[r²SCAN] AsPdV in P-62m: unit cell volume = 140.1 Å³, number of formula units Z = 3
[SevenNet-l3i5 (machine-learned potential)] Cu2GePr2Sn in P-6m2: cell volume = 136.9 Å³, number of formula units Z = 1
[r²SCAN] Li2O2Pd in Immm: unit cell volume (10 atoms) = 103.0 Å³, volume per atom = 10.30 Å³
[r²SCAN] Au2MgZn4 in R-3m: cell volume V (hexagonal axes) = 348.0 Å³, number of formula units Z = 3
[r²SCAN] In2Sc5Si in I4/mcm: volume of the unit cell (32 atoms) = 696.3 Å³
[r²SCAN+rVV10] Be7Cs2FeHf8Te8 in P1: unit cell volume = 630.2 Å³, number of atoms in the cell = 26
[r²SCAN] C5N6 in P3_221: unit-cell volume = 992.0 Å³, number of atoms in the cell = 66
[MACE-MPA-0 (machine-learned potential)] CoFeTaTi in F-43m: volume of the conventional unit cell (Z = 4) = 221.2 Å³
[LDA] Br6NaRb2Rh in P-3m1: conventional cell volume = 296.0 Å³, number of formula units Z = 1, volume per atom = 29.60 Å³
[r²SCAN+rVV10] ordered Zr0.5Ti1.5ZnN in Pm: unit cell volume = 108.6 Å³, number of atoms in the cell = 8
[rev-vdW-DF2] AsClTe in P3m1: unit cell volume = 80.31 Å³, number of atoms in the cell = 3, volume per atom = 26.77 Å³
[r²SCAN] CaPb6Sr in P4/mmm: cell volume = 244.3 Å³, number of formula units Z = 1, volume per atom = 30.54 Å³